{"compound": "DyGa", "space_group": "#63", "method": "DFT-r2SCAN", "remark": "without LO-TO splitting", "highest zone-center phonon frequency [cm⁻¹]": 201}